ZnAl2O4 spinel (space group Fd-3m) / TPSSh / calculated E_gap 5.20 eV